Calculated properties

| compound | space group | case | functional | remark | result | experimental value |
|---|---|---|---|---|---|---|
| MoTeSe | P-6m2 | - | r2SCAN+rVV10 shifted to the HSE06 gap | - | calculated onset–gap separation (E_onset − E_gap) 0.70 eV; threshold energy for direct absorption of 10 per micrometer 1.58 eV; 589 nm absorption coefficient due to k-conserving transitions 19 per μm; limiting efficiency of a 0.5-micrometre-thick solar cell based on the direct absorption spectrum 15.0 % | - |
| CsScReIr₄As₂ | P4/mmm | - | DFT (r2SCAN) | - | largest site-resolved magnetic moment 0.79 μ_B; μ_0M_s 0.00 T; abs(P(EF)) 0.00 %; FM stabilisation energy against the most favourable competing order -27 meV per magnetic atom | - |
| Mg4P6N12S | I-43m | - | DFT (r2SCAN) | - | root-mean-square displacement of Mg along one axis at 0 K 0.052 Å; root-mean-square displacement of P along one axis at 0 K 0.037 Å; root-mean-square displacement of N along one axis at 0 K 0.051 Å; root-mean-square displacement of S along one axis at 0 K 0.050 Å | - |
| MgAg₂SnTe₄ | I4̄ | -2.4% [100] uniaxial strain | MACE-MPA-0 (machine-learned potential) | without LO-TO splitting | ω_max(Γ) 217 cm-1 | - |
| FeCo₄ | I4/m | - | DFT (r2SCAN) | - | magnetic moment 2.11 μB/atom | Fe0.2Co0.8 (alloy): saturation moment per atom = 1.95 μB |
| MnAu₂ | I4/mmm | - | BLYP | - | V/N 18.2 Å³/atom | - |
| Li₂HPO₃·H₂O | P2₁/c | O vacancy | hybrid DFT (HSE06) | - | E(2+/0) - E_VBM 2.81 eV; E_CBM - E(2+/0) 5.11 eV; E(0/2-) - E_VBM 5.98 eV; E_CBM - E(0/2-) 1.93 eV | - |
| LiIrSn₄ | I4/mcm | - | r2SCAN + SOC | The undoped crystal's own electrons and holes change the coefficient by 10 μV/K or more up to 10²¹ per cm³ at 300 K, up to 10²¹ at 600 K and up to 10²¹ at 900 K, and the second set's often at heavier doping and lower temperature too. Those values, of which some even have their sign reversed, hang on the overlap, and on giving electrons and holes the same relaxation time. HSE06 gives these bands no gap | a-axis electrical conductivity per relaxation time σ/τ of the undoped material at 300 K 61 ×10¹⁸ per Ω m s; a-axis electrical conductivity per relaxation time σ/τ of the undoped material at 600 K 65 ×10¹⁸ per Ω m s; a-axis electrical conductivity per relaxation time σ/τ of the undoped material at 900 K 70 ×10¹⁸ per Ω m s; ratio of c-axis electrical conductivity to relaxation time at 300 K without doping 220 ×10¹⁸ per Ω m s; ratio of c-axis electrical conductivity to relaxation time at 600 K without doping 270 ×10¹⁸ per Ω m s; ratio of c-axis electrical conductivity to relaxation time at 900 K without doping 310 ×10¹⁸ per Ω m s | - |
| Li5V4B10F2 | R-3m | - | DFT (r2SCAN) | - | shear modulus μ 61 GPa; Young's modulus 152 GPa | - |
| YMg₂Pt | Cmcm | - | DFT (r2SCAN) | - | average Bader charge of Y 1.53 e; average Bader charge of Mg 1.10 e; average Bader charge of Pt -3.68 e | - |
| LaPtGe | P6₃/mmc | - | DFT (r2SCAN) | - | density ρ 9.787 g cm⁻³; average nearest-neighbor distance 2.761 Å; cell length a 4.332 Å; c-axis lattice parameter 8.490 Å; mean Pt-site bond distance (CN = 3) 2.501 Å | - |
| brannerite-type ZnV2O6 | C2/m | interstitial H, in the growth that favours it most | r2SCAN with HSE06 band edges | - | E_form at the VBM (q = +1) -2.03 eV; E_form at the VBM (q = 0) 0.41 eV | - |
| Cu₂GeSe₂S | Imm2 | - | r2SCAN+rVV10 | - | magnetic moment 0.00 μB/atom | - |
| ZrF4 | P21/c | S on F's site, site 4e at 0.14 0.66 0.52 | r2SCAN with HSE06 band edges | further charges may be stable | number of unpaired electrons (q = +3) 0.00; number of unpaired electrons (q = +2) 1; number of unpaired electrons (q = +1) 0.00; number of unpaired electrons (q = 0) 1; number of unpaired electrons (q = -1) 0.00 | - |
| Cu₃V₂O₉(O₂) | C2/m | - | DFT (r2SCAN) | - | depth of the other spin channel's band edge below the valence band maximum 0.00 eV; energy separation between the spin-up and spin-down conduction band minima 0.01 eV | - |
| Y₆MgRu₅ | Immm | - | DFT (r2SCAN) | - | unscreened intraband plasma energy 4.14 eV; minimum unscreened plasma energy over polarizations 3.87 eV; lowest bulk plasmon energy 11.29 eV; localized surface plasmon resonance quality factor −ε1/ε2 at 633 nm 0.26; αs (opaque sample) 42 %; visible light transmission (VLT) through a 10 nm film 35 % | - |